When InAlPAs in P3m1, no. 156 is calculated with SevenNet-0 (machine-learned potential), the volume of the unit cell is 99.24 Å³ and the number of formula units Z is 1.